Computed values

1. MgIn3O (Pm-3m): TM average DOS within approximately ±0.2 eV of the Fermi level 0.470 states/eV per atom
2. orthorhombic RhPtCu2Al2 (Fmm2, orthorhombic): TM average DOS within approximately ±0.2 eV of the Fermi level 0.521 states/eV per atom